DFT results

1. ScFe$_{10}$Si$_{2}$ (Immm): r2SCAN volume of the unit cell 324.7 Å³, number of atoms in the cell 26
2. Na$_{2}$FBr (P4/mmm): PET-MAD-S 1.6 (machine-learned potential) volume of the unit cell 82.18 Å³, number of atoms in the cell 4
3. ZrPd$_{2}$Cu (I4/mmm): HISS volume of the unit cell (8 atoms) 123.8 Å³, volume per atom 15.48 Å³
4. Al4N2AsP (Cc): SevenNet-l3i5 (machine-learned potential) volume of the unit cell (Z = 4) 480.4 Å³